DFT results

Calculations on tetragonal As2CoNiSr [I-4m2, No. 119] with SevenNet-l3i5 (machine-learned potential) yield a unit-cell volume of 182.4 Å³ and a number of formula units Z of 2.
With r2SCAN, we obtain for TiRhIrPt [Pmmm] a unit-cell volume (Z = 1) of 57.40 Å³.